DFT results

Formula	Symmetry	Case	Functional	Result
Sc6O	P-31m	-1.2% biaxial strain in the (0001) plane	MS1	density of electronic states g(E) within roughly 0.2 eV on either side of the Fermi level 1.441 states/eV per atom; energy difference ΔE with respect to the unstrained lattice 3.842 meV/atom; ⟨σ∥⟩ (tension positive) -1.683 GPa
VRh2Cu	Ama2	-	HSE06 hybrid DFT	density of electronic states g(E) within roughly 0.2 eV on either side of the Fermi level 0.311 states/eV per atom
Cu4 Ni2 Pd1	P1̄	-	optB86b-vdW	density of electronic states g(E) within roughly 0.2 eV on either side of the Fermi level 0.735 states/eV per atom
Rh1 Ti3	Pm3̄n	fixed Ti₃Au cell	MS-PBEl	density of electronic states g(E) within roughly 0.2 eV on either side of the Fermi level 1.487 states/eV per atom
(112̄0) C2 Ta1 W1 surface	P6̄m2	thickness t = 7.4 Å	HSE06 hybrid DFT	density of electronic states g(E) within roughly 0.2 eV on either side of the Fermi level 0.373 states/eV per atom
Al2 Ni1	Cmcm	-	r2SCAN meta-GGA	density of electronic states g(E) within roughly 0.2 eV on either side of the Fermi level 0.384 states/eV per atom; direction-averaged ωp 5.762 eV; orientation-averaged ρλ product 11.01 10⁻¹⁶ Ω m²
La2 Pd1 Pt1	Amm2	fixed La₂PdCu cell	HSE06 hybrid DFT	density of electronic states g(E) within roughly 0.2 eV on either side of the Fermi level 0.621 states/eV per atom; avg. Fermi velocity vF 5.724 10⁵ m/s
S1 Y2	P6₃mc	-	r2SCAN meta-GGA	density of electronic states g(E) within roughly 0.2 eV on either side of the Fermi level 0.818 states/eV per atom; direction-averaged ωp 2.040 eV; ωp (basal plane) 1.917 eV; bare c-axis plasma frequency ωp,c 2.268 eV; orientation-averaged ρλ product 28.08 10⁻¹⁶ Ω m²; bulk resistivity × MFP, basal plane 30.86 10⁻¹⁶ Ω m²
Au2 Mg1 Sc1	-	thin film exposing the (110) face, approximately 9 Å thick	DFT (PBEsol)	density of electronic states g(E) within roughly 0.2 eV on either side of the Fermi level 0.604 states/eV per atom
Heusler Ni₂VAl	-	-	DFT-LDA	density of electronic states g(E) within roughly 0.2 eV on either side of the Fermi level 0.942 states/eV per atom; avg. Fermi velocity vF 2.345 10⁵ m/s
In1 Pt1 Zr1	P6̄2m	-	HSEsol	density of electronic states g(E) within roughly 0.2 eV on either side of the Fermi level 0.197 states/eV per atom
Hf5ZrGa2N2	Amm2	-	rev-vdW-DF2	density of electronic states g(E) within roughly 0.2 eV on either side of the Fermi level 0.518 states/eV per atom